First-principles data

r²SCAN+rVV10 predicts that Al2TeSe2 (I41md) has a cell volume of 563.2 Å³ and a number of atoms in the cell of 20.
r2SCAN meta-GGA gives orthorhombic HfNi$_{2}$Si$_{2}$Ti (Amm2, #38) a cell volume V of 173.1 Å³, a number of atoms in the cell of 12 and a volume per atom of 14.42 Å³.
r²SCAN+D3(BJ) gives monoclinic O$_{2}$STeZr$_{2}$ (Cm, #8) a unit-cell volume of 437.2 Å³, a number of atoms in the cell of 24 and a volume per atom of 18.22 Å³.
r2SCAN meta-GGA gives hexagonal CaCdSe$_{2}$ (P6$_{3}$/mmc, #194) a volume of the unit cell of 199.4 Å³ and a number of atoms in the cell of 8.
r2SCAN meta-GGA gives hexagonal LiO$_{8}$Pa$_{3}$ (P$\bar{6}$2c, #190) a unit cell volume of 356.9 Å³ and a number of formula units Z of 2.
r2SCAN meta-GGA gives rhombohedral SSe$_{3}$TeZn$_{5}$ (R3m, #160) a unit cell volume (hexagonal axes, 30 atoms) of 575.5 Å³.
r2SCAN meta-GGA predicts that trigonal Co$_{3}$H$_{2}$ (P$\bar{3}$1c, #163) has a volume of the unit cell of 143.4 Å³, a number of atoms in the cell of 20 and a volume per atom of 7.170 Å³.
PBE+D3 predicts that layered LiVO2 (R-3m) has a volume of the conventional unit cell (hexagonal axes) of 101.2 Å³, a number of formula units Z of 3 and a volume per atom of 8.430 Å³.
PET-OMAD-S (machine-learned potential) predicts that Ag7Pt (Fm-3m) has a unit-cell volume of 522.2 Å³, a number of atoms in the cell of 32 and a volume per atom of 16.32 Å³.
r2SCAN meta-GGA predicts that In2Ge3O2 (P-421m) has a unit cell volume (14 atoms) of 293.7 Å³.
OFR2 predicts that tetragonal Mo$_{3}$PtRh$_{2}$ (P4/mmm, #123) has a unit cell volume (Z = 1) of 87.36 Å³.
r2SCAN meta-GGA predicts that AuCuAgIn4 (P1) has a volume of the conventional unit cell (7 atoms) of 148.8 Å³ and a volume per atom of 21.26 Å³.
HSE06 hybrid DFT gives tetragonal CsHgO$_{2}$Rb (I4mm, #107) a conventional cell volume (10 atoms) of 273.1 Å³ and a volume per atom of 27.31 Å³.
r²SCAN+D4 gives tetragonal AgLi (P4/mmm, #123) a unit cell volume of 30.55 Å³, a number of formula units Z of 1 and a volume per atom of 15.27 Å³.
PBE+U predicts that cubic CoCr$_{4}$O$_{8}$Zn (F$\bar{4}$3m, #216) has a cell volume V of 608.7 Å³, a number of formula units Z of 4 and a volume per atom of 10.87 Å³.
DFT (PBEsol) gives rhombohedral In$_{2}$MgO$_{6}$Si (R$\bar{3}$, #148) a unit cell volume (hexagonal axes, Z = 3) of 307.7 Å³.